* LuCo2Ge2 (I4/mmm): PBEsol (remark: without LO-TO splitting) highest-frequency Γ mode without LO–TO splitting 320 cm-1